Computed values

Task: estimate the SevenNet-l3i5 (machine-learned potential) result for NbN (niobium nitride) in P6₃mc, #186.
Answer: unit cell volume (4 atoms) 53.76 Å³

Task: estimate the vdW-DF-cx result for Mg₅S₄Se in R3m, #160.
Answer: unit cell volume (hexagonal axes) 723.5 Å³ and number of formula units Z 3

Q: What does r²SCAN give for Ca₃S₂Se in Immm, #71?
A: The unit cell volume (Z = 2) is 289.2 Å³ and the volume per atom is 24.10 Å³.

Q: What does r²SCAN give for Ce2Zn17 in R-3m?
A: The unit cell volume (hexagonal axes, 57 atoms) is 911.4 Å³ and the volume per atom is 15.99 Å³.

Task: estimate the PBE result for Cd₃SSe₃Zn in Cm, #8.
Answer: unit cell volume 440.5 Å³, number of formula units Z 2 and volume per atom 27.53 Å³

Task: estimate the PBEsol result for In₂Se (indium(I) selenide) in R3̄m, #166.
Answer: unit cell volume (hexagonal axes) 473.5 Å³ and number of formula units Z 6

Q: What does PBEsol give for CaGaN in P4/nmm?
A: The unit cell volume (6 atoms) is 93.12 Å³ and the volume per atom is 15.52 Å³.

Task: estimate the HISS result for CoPt3Si8 in Pm-3m.
Answer: unit cell volume 175.8 Å³ and number of formula units Z 1

Task: estimate the rigid-ion Morse (force field) result for Ba₂O₈Sn₃ in C2/m, #12.
Answer: unit cell volume (Z = 2) 425.1 Å³

Task: estimate the HSEsol result for Y3Sc3C2 in C2.
Answer: unit cell volume 351.2 Å³, number of atoms in the cell 16 and volume per atom 21.95 Å³

Task: estimate the r²SCAN result for rhombohedral beta-copper(I) thiocyanate.
Answer: unit cell volume (hexagonal axes, 12 atoms) 203.5 Å³ and volume per atom 16.96 Å³

Task: estimate the r²SCAN result for AlSiZr₂ in Amm2, #38.
Answer: unit cell volume 150.2 Å³, number of formula units Z 2 and volume per atom 18.78 Å³

Q: What does MACE-MPA-0 (machine-learned potential) give for Co₃Ge₄PtZr₂ in P4̄m2, #115?
A: The unit cell volume is 153.8 Å³ and the number of formula units Z is 1.

Q: What does Stillinger-Weber (force field) give for SeTe₂Zn₃ in Imm2, #44?
A: The unit cell volume is 317.3 Å³, the number of atoms in the cell is 12 and the volume per atom is 26.44 Å³.

Task: estimate the r²SCAN result for Cs₃FeS₃ in R3m, #160.
Answer: unit cell volume (hexagonal axes, Z = 3) 783.5 Å³

Task: estimate the r²SCAN result for BaCa₂Mg₉ in R3̄m, #166.
Answer: unit cell volume (hexagonal axes, 36 atoms) 1033 Å³ and volume per atom 28.70 Å³

Task: estimate the HSE06 result for HgI₄SnTl₂ in C2/m, #12.
Answer: unit cell volume 666.1 Å³ and number of atoms in the cell 16

Task: estimate the r²SCAN+rVV10 result for Cr₂SSe₂ in C2/c, #15.
Answer: unit cell volume (20 atoms) 375.8 Å³

Task: estimate the r²SCAN+D4 result for BiLiO₂ in P4mm, #99.
Answer: unit cell volume (4 atoms) 56.51 Å³ and volume per atom 14.13 Å³

Q: What does PBE give for CuH₂NaS₂ in Pccm, #49?
A: The unit cell volume (Z = 2) is 205.5 Å³.

Task: estimate the HSE06 result for N₂PoZr₂ in P6₃/mmc, #194.
Answer: unit cell volume (10 atoms) 171.7 Å³

Task: estimate the r²SCAN result for Al₂AuBaSi in I4mm, #107.
Answer: unit cell volume 218.1 Å³, number of formula units Z 2 and volume per atom 21.81 Å³

Task: estimate the r²SCAN result for Ta₄Ti₅V in P4/mmm, #123.
Answer: unit cell volume 169.4 Å³ and number of formula units Z 1

Task: estimate the PBEsol result for ordered ZnS₀.₅Te₀.₅ in P3m1, #156.
Answer: unit cell volume (4 atoms) 93.39 Å³

Task: estimate the LDA result for Al₂SSe₂ in C2/m, #12.
Answer: unit cell volume 390.6 Å³ and number of formula units Z 4

Q: What does revPBE give for CGe₃ in P4̄m2, #115?
A: The unit cell volume is 73.25 Å³ and the number of formula units Z is 1.

Task: estimate the HSE06 result for Cd₂Hg₂S₅TeZn₂ in P1, #1.
Answer: unit cell volume (Z = 1) 301.2 Å³

Task: estimate the MACE-MPA-0 (machine-learned potential) result for O₆Si₂Zr in C2/m, #12.
Answer: unit cell volume (Z = 2) 180.4 Å³

Task: estimate the r²SCAN result for F₈Li₂RhZn in Cmmm, #65.
Answer: unit cell volume (Z = 2) 266.2 Å³ and volume per atom 11.09 Å³

Task: estimate the r²SCAN result for Ag₂GaGeS₄ in I4̄, #82.
Answer: unit cell volume 361.3 Å³ and number of formula units Z 2

Q: What does optB86b-vdW give for Ta3Ni2 in I4/mmm?
A: The unit cell volume is 150.7 Å³ and the number of formula units Z is 2.

Task: estimate the HSE06 result for AlNbO₄ (aluminum niobate) in F4̄3m, #216.
Answer: unit cell volume (Z = 4) 561.7 Å³ and volume per atom 23.41 Å³